Computed values

Compound & Space group & Theory & Result \\
\hline
Cs2AcBiSe4 & P2/m & r2SCAN+rVV10 & hole effective mass at 3 degrees from the crystallographic a direction 0.41 mₑ; m*h,b 2.4 mₑ; effective mass of holes at 3° to the ab-plane normal 2.4 mₑ \\
GeS2 & I-42d & r2SCAN & in-plane (ab) hole effective mass 1.5 mₑ; hole effective mass along [001] 1.3 mₑ \\
KNaPtH6 & P312 & r2SCAN & in-plane (ab) hole effective mass 1.5 mₑ; hole effective mass along [001] 4.0 mₑ \\
I2LiO4Sb3 & Amm2 & r2SCAN & m*h,b 0.47 mₑ; hole effective mass along the a axis 0.68 mₑ \\
C14H10Cl2Fe2O4Si & C2/c & r2SCAN+rVV10 & hole effective mass at 17° from the c axis 15 mₑ; m*h,b 28 mₑ \\
TiOCl3 & P21 & r2SCAN+rVV10 & hole effective mass along the a axis 6.5 mₑ \\
BaCl8In2Pa & Pmmm & r2SCAN+rVV10 & hole effective mass along the a axis 16 mₑ \\
Cr2GeO8Sn & C2/m & r2SCAN+U & hole effective mass along a direction 16° from [101] 0.46 mₑ; m*h,b 2.1 mₑ; hole effective mass along a direction 11° from [10−1] 2.2 mₑ \\
NH4Sb(PO4)F·H2O & P-1 & r2SCAN+rVV10 & hole effective mass at 22 degrees from the crystallographic a direction 0.82 mₑ; effective mass of holes at 22° to the b-axis 0.91 mₑ \\
MnMoN2 & Pbcm & r2SCAN & m*h,b 1.6 mₑ; hole effective mass along the a axis 2.0 mₑ; hole effective mass along [001] 3.0 mₑ \\
AcCeRb2S4 & P2/m & r2SCAN+rVV10 & m*h,b 30 mₑ \\
Cl4F2OsTl2 & C2/m & r2SCAN+rVV10 & m*h,b 3.6 mₑ; hole effective mass at 15 degrees from the crystallographic a direction 5.0 mₑ; effective mass of holes at 15° to the ab-plane normal 26 mₑ \\
Cl8InNaSr2 & P2/m & r2SCAN+rVV10 & hole effective mass at 20 degrees from the crystallographic a direction 5.0 mₑ; effective mass of holes at 20° to the ab-plane normal 15 mₑ; m*h,b 16 mₑ \\
C11H10Br2N4 & C2/c & r2SCAN+rVV10 & m*h,b 5.6 mₑ; hole effective mass at 4° from the c axis 17 mₑ \\
Cl6Cs2RbTl3 & C2/m & r2SCAN+rVV10 & m*h,b 2.1 mₑ; hole effective mass at 2° from the c axis 2.2 mₑ; mh* (2° from a*) 15 mₑ \\
InMnScTe3 & P21/m & r2SCAN+rVV10 & hole effective mass at 4 degrees from the crystallographic a direction 0.22 mₑ; m*h,b 0.29 mₑ; effective mass of holes at 4° to the ab-plane normal 5.2 mₑ \\
CdCl6CsY & P312 & r2SCAN+rVV10 & in-plane (ab) hole effective mass 10 mₑ; hole effective mass along [001] 14 mₑ \\
Ag6BaO4 & Pnna & r2SCAN & m*h,b 2.0 mₑ; hole effective mass along the a axis 2.8 mₑ; hole effective mass along [001] 4.0 mₑ \\
C8H3Cl2FN2 & P21/c & r2SCAN+rVV10 & hole effective mass along the a axis 1.1 mₑ; m*h,b 12 mₑ \\
Na2MgMn2O6 & C2/m & r2SCAN+U & hole effective mass at 4 degrees from the crystallographic a direction 3.0 mₑ; m*h,b 4.5 mₑ; effective mass of holes at 4° to the ab-plane normal 7.9 mₑ \\
C15H15ClO6 & P21 & r2SCAN+rVV10 & m*h,b 6.0 mₑ \\
FeH6Pa & R-3m & r2SCAN & in-plane (ab) hole effective mass 8.5 mₑ; hole effective mass along [001] 8.3 mₑ \\
SnP2O7 & P-1 & r2SCAN & effective mass of holes at 13° to the b-axis 4.7 mₑ; mh* (13° from a*) 11 mₑ; effective mass of holes at 6° to the ab-plane normal 17 mₑ \\
ordered InBr0.8Cl0.2 & R-3m & r2SCAN+rVV10 & in-plane (ab) hole effective mass 0.29 mₑ; hole effective mass along [001] 0.33 mₑ \\
C6H5IO & P212121 & r2SCAN+rVV10 & hole effective mass along the a axis 2.6 mₑ; hole effective mass along [001] 3.1 mₑ; m*h,b 39 mₑ \\
CrHLaO5 & P21/c & r2SCAN & hole effective mass along a direction 2° from [10−1] 1.5 mₑ; hole effective mass along a direction 23° from [101] 4.7 mₑ \\
K(NH3)OH & C2/m & r2SCAN+rVV10 & hole effective mass at 5° from the c axis 8.1 mₑ; m*h,b 15 mₑ; mh* (5° from a*) 20 mₑ \\
AgMgRuF6 & P-31c & r2SCAN & in-plane (ab) hole effective mass 10 mₑ; hole effective mass along [001] 8.8 mₑ \\
Mn3O6W & R3 & r2SCAN+U & in-plane (ab) hole effective mass 6.4 mₑ; hole effective mass along [001] 2.2 mₑ \\
ludwigite-type BFeNi2O5 & - & r2SCAN+U & hole effective mass along [001] 0.72 mₑ; hole effective mass along the a axis 5.8 mₑ; m*h,b 7.0 mₑ \\